## In₃S₄ (space group Fd3̄m)
GGA-PBEsol results
unit cell volume: 1328 Å³
number of atoms in the cell: 56

## LiMg (space group R3̄m)
r²SCAN results
unit cell volume (hexagonal axes): 493.7 Å³
number of formula units Z: 12

## La₂ThIn (space group P4/mmm)
r2SCAN+rVV10 results
volume of the conventional unit cell (Z = 1): 124.2 Å³

## HfTaGe (space group I4/mmm)
HSE12s results
unit-cell volume (Z = 4): 219.4 Å³
volume per atom: 18.28 Å³

## Ga₂AlBN₂P₂ (space group Pm)
r²SCAN results
volume of the conventional unit cell (Z = 1): 108.0 Å³
volume per atom: 13.51 Å³

## SrRuH₈ (space group Ccce)
r²SCAN results
unit cell volume (40 atoms): 370.4 Å³

## BaZnFeH6 (space group F-43m)
LDA results
conventional cell volume: 351.5 Å³
number of formula units Z: 4
volume per atom: 9.763 Å³

## Ca₂Cu₈Sb₃As (space group Amm2)
GGA-PBEsol results
unit cell volume: 478.0 Å³
number of formula units Z: 2
volume per atom: 17.07 Å³

## CdSiO₃ (space group R3̄)
LDA results
conventional cell volume (hexagonal axes): 303.3 Å³
number of formula units Z: 6

## SnGeC₂ (space group Cm)
PET-OMAD-S+D3(BJ) (machine-learned potential) results
unit cell volume: 324.8 Å³
number of formula units Z: 6
volume per atom: 13.53 Å³

## rutile-type ZnF₂
PET-OMat-S (machine-learned potential) results
volume of the conventional unit cell: 73.38 Å³
number of formula units Z: 2

## TaVB₄ (space group Pmma)
SG4 results
unit cell volume (Z = 2): 101.2 Å³
volume per atom: 8.430 Å³